Task: estimate the r2SCAN result for orthorhombic LuFeB4 in Cmmm.
Answer: volume of the conventional unit cell (Z = 4) 219.4 Å³

Task: estimate the r²SCAN+rVV10 result for SrCaI4 in P2/m.
Answer: volume of the conventional unit cell 257.9 Å³, number of formula units Z 1 and volume per atom 42.99 Å³

Task: estimate the MACE-MPA-0+D3(BJ) (machine-learned potential) result for In2Sc3BN6 in Pm.
Answer: volume of the conventional unit cell (Z = 1) 139.0 Å³

Q: What does PBEsol give for trigonal CuZnO2 in P3m1?
A: The volume of the conventional unit cell is 91.99 Å³ and the number of atoms in the cell is 8.

Task: estimate the r²SCAN+U result for Ti2O3 in C2.
Answer: volume of the conventional unit cell (20 atoms) 216.4 Å³

Q: What does r2SCAN give for tetragonal Ag2CuAlS4 in I-4?
A: The volume of the conventional unit cell is 328.8 Å³, the number of formula units Z is 2 and the volume per atom is 20.55 Å³.

Q: What does PBE+D3(BJ) give for orthorhombic CoSnH3 in Cmcm?
A: The volume of the conventional unit cell (20 atoms) is 199.8 Å³.

Q: What does HSE06 give for triclinic Hf2NbV5S12 in P1?
A: The volume of the conventional unit cell is 396.0 Å³ and the number of atoms in the cell is 20.

Task: estimate the r²SCAN+rVV10 result for Sc2TiVO6 in R3 (remark: not the ground state).
Answer: volume of the conventional unit cell (hexagonal axes) 326.5 Å³ and number of formula units Z 3

Task: estimate the PBEsol result for orthorhombic Zr2TiGe in Cmcm.
Answer: volume of the conventional unit cell (16 atoms) 294.2 Å³

Task: estimate the HSE06 result for Cu4Fe2SiGeS8 in Pm.
Answer: volume of the conventional unit cell 299.8 Å³, number of formula units Z 1 and volume per atom 18.74 Å³

Task: estimate the PBEsol result for cubic Sr3CdO4 in Pm-3m.
Answer: volume of the conventional unit cell (8 atoms) 126.6 Å³